1T-VSeS [P3m1] by r2SCAN+rVV10 → field gradient Vzz (V) -3.88 ×10²¹ V/m², field gradient's asymmetry (V) 0.00, quadrupole coupling size (V) 4.88 MHz, highest NQR line (V) 1.05 MHz, field gradient Vzz (Se) -12.8 ×10²¹ V/m², field gradient's asymmetry (Se) 0.00
hexagonal Mg$_{2}$Cu$_{3}$Zn [P6$_{3}$/mmc] by DFT (r2SCAN) → field gradient Vzz (Mg) -0.34 ×10²¹ V/m², field gradient's asymmetry (Mg) 0.00, quadrupole coupling size (Mg) 1.62 MHz, highest NQR line (Mg) 0.487 MHz, field gradient Vzz (Cu) -4.75 ×10²¹ V/m², field gradient's asymmetry (Cu) 0.52
orthorhombic LaCe$_{2}$Rh$_{2}$Pd$_{2}$Si$_{4}$ [Immm] by DFT (r2SCAN) → field gradient Vzz (Pd) 19.7 ×10²¹ V/m², field gradient's asymmetry (Pd) 0.17, quadrupole coupling size (Pd) 315 MHz, highest NQR line (Pd) 93.9 MHz
rhombohedral Ag$_{7}$MgF$_{12}$ [R$\bar{3}$] by DFT (r2SCAN) → field gradient Vzz (Mg) 0.10 ×10²¹ V/m², field gradient's asymmetry (Mg) 0.00, quadrupole coupling size (Mg) 0.478 MHz, highest NQR line (Mg) 0.143 MHz
monoclinic La$_{3}$Pd$_{4}$In$_{2}$ [C2/m] by DFT (r2SCAN) → field gradient Vzz (In) 13.0 ×10²¹ V/m², field gradient's asymmetry (In) 0.10, quadrupole coupling size (In) 243 MHz, highest NQR line (In) 40.5 MHz
SrMg11Cu [C2/m] by DFT (r2SCAN) → field gradient Vzz (Sr) 1.02 ×10²¹ V/m², field gradient's asymmetry (Sr) 0.13, quadrupole coupling size (Sr) 7.55 MHz, highest NQR line (Sr) 1.26 MHz, field gradient Vzz (Cu) -0.79 ×10²¹ V/m², field gradient's asymmetry (Cu) 0.42
monoclinic LaAu$_{11}$Ga [C2/m] by DFT (r2SCAN) → field gradient Vzz (La) -2.45 ×10²¹ V/m², field gradient's asymmetry (La) 0.39, quadrupole coupling size (La) 12.2 MHz, highest NQR line (La) 2.58 MHz, field gradient Vzz (Ga) -9.29 ×10²¹ V/m², field gradient's asymmetry (Ga) 0.06
orthorhombic Ba$_{2}$SrO$_{3}$ [Immm] by DFT (r2SCAN) → field gradient Vzz (Ba) 4.61 ×10²¹ V/m², field gradient's asymmetry (Ba) 0.38, quadrupole coupling size (Ba) 26.3 MHz, highest NQR line (Ba) 13.5 MHz, field gradient Vzz (Sr) -4.20 ×10²¹ V/m², field gradient's asymmetry (Sr) 0.95
hexagonal CaNi$_{6}$Si$_{4}$ [P$\bar{6}$m2] by DFT (r2SCAN) → field gradient Vzz (Ca) -1.50 ×10²¹ V/m², field gradient's asymmetry (Ca) 0.00, quadrupole coupling size (Ca) 1.48 MHz, highest NQR line (Ca) 0.317 MHz
orthorhombic Ca$_{2}$Cu$_{2}$Ge$_{3}$ [Cmcm] by DFT (r2SCAN) → field gradient Vzz (Cu) 1.48 ×10²¹ V/m², field gradient's asymmetry (Cu) 0.96, quadrupole coupling size (Cu) 7.88 MHz, highest NQR line (Cu) 4.51 MHz
LiAcSbH [P3m1] by DFT (r2SCAN) → field gradient Vzz (Li) 0.044 ×10²¹ V/m², field gradient's asymmetry (Li) 0.00, quadrupole coupling size (Li) 0.042 MHz, highest NQR line (Li) 0.021 MHz, field gradient Vzz (Ac) 7.38 ×10²¹ V/m², field gradient's asymmetry (Ac) 0.00
monoclinic CuZnPdF$_{6}$ [C2/c] by r2SCAN+U → field gradient Vzz (Cu) -26.9 ×10²¹ V/m², field gradient's asymmetry (Cu) 0.04, quadrupole coupling size (Cu) 143 MHz, highest NQR line (Cu) 71.6 MHz, field gradient Vzz (Zn) 2.84 ×10²¹ V/m², field gradient's asymmetry (Zn) 0.34
monoclinic Cs$_{2}$Dy$_{2}$NpS$_{6}$ [C2/m] by r2SCAN+rVV10 → field gradient Vzz (Cs) -13.4 ×10²¹ V/m², field gradient's asymmetry (Cs) 0.05, quadrupole coupling size (Cs) 1.11 MHz, highest NQR line (Cs) 0.237 MHz
tetragonal SrPd$_{4}$SnAs$_{2}$ [P4/mmm] by DFT (r2SCAN) → field gradient Vzz (Sr) -2.07 ×10²¹ V/m², field gradient's asymmetry (Sr) 0.00, quadrupole coupling size (Sr) 15.3 MHz, highest NQR line (Sr) 2.54 MHz, field gradient Vzz (Sn) 2.58 ×10²¹ V/m², field gradient's asymmetry (Sn) 0.00
orthorhombic Ce$_{2}$InS$_{5}$ [Pbam] by DFT (r2SCAN) → field gradient Vzz (In) 5.19 ×10²¹ V/m², field gradient's asymmetry (In) 0.68, quadrupole coupling size (In) 96.9 MHz, highest NQR line (In) 15.5 MHz
tetragonal BaY$_{4}$Au$_{5}$ [P4/mmm] by DFT (r2SCAN) → field gradient Vzz (Ba) -14.7 ×10²¹ V/m², field gradient's asymmetry (Ba) 0.00, quadrupole coupling size (Ba) 83.6 MHz, highest NQR line (Ba) 41.8 MHz